Computed values

At the r²SCAN level, SrIr₃Ge₂ in No. 191 shows a computed band-gap energy (incl. SOC) of 0.00 eV.

At the r²SCAN level, ZrPd5Sb in P4/mmm shows a computed band-gap energy (incl. SOC) of 0.00 eV.

According to r²SCAN, EuTa6O16 in Amm2 has a computed band-gap energy (incl. SOC) of 0.00 eV.

At the HSE06 level, a random alloy of (Sc₀.₃₅In₀.₆₅)₂Si₂O₇ in No. 12 shows a computed band-gap energy (incl. SOC) of 5.26 eV and a computed band gap bowing parameter of 1.02 eV.